When pyrochlore Sm2Ru2O7 is calculated with r2SCAN meta-GGA, the unit cell volume is 1090 Å³, the number of formula units Z is 8 and the volume per atom is 12.39 Å³.